monoclinic NaLiGeO3 in No. 7
functional: r2SCAN
density ρ: 3.41 g/cm^3
cohesive energy Ec: 4.52 eV atom⁻¹

cubic Pr3Mg2Pd6 in No. 229
functional: r2SCAN
density ρ: 7.97 g/cm^3
energy above the lowest-energy combination of other phases: 36 meV atom⁻¹
DOS(EF): 0.49 per eV per atom